Computed values

Crystal & Space group & Theory & Remark & Magnetic moment per atom [μB/atom] \\
\hline
CdSiF6 & R-3 & r2SCAN+rVV10 & - & 0.00 \\
K2LiMnF6 & C2/m & r2SCAN+U & the magnetic order is undecided & 0.40 \\
Mg2Zn2TeSe3 & Fmm2 & HSEsol & - & 0.00 \\
TlLaTeO6 & P312 & r2SCAN meta-GGA & - & 0.00 \\